First-principles data

cubic Sr3BiN (110) on rhombohedral Al2O3 (01-12) by r²SCAN+rVV10 => separation work 1.50 J/m^2, d_min (film–substrate) 1.76 angstrom, interface dipole potential -2.27 eV
trigonal BiPO4 (0001) on rhombohedral Sb2TeSe2 (0001) by r²SCAN+rVV10 => separation work 0.30 J/m^2, d_min (film–substrate) 2.90 angstrom
cubic Nb (110) on cubic PtIn2 (110), coincidence cell 3 by r²SCAN+rVV10 => separation work 3.44 J/m^2, d_min (film–substrate) 2.75 angstrom, work function difference (film minus the substrate) 0.337 eV
rhombohedral KLuS2 (10-11) on cubic Si (100), coincidence cell 2 by r²SCAN+rVV10 => separation work 1.02 J/m^2, d_min (film–substrate) 2.20 angstrom, interface dipole potential -1.94 eV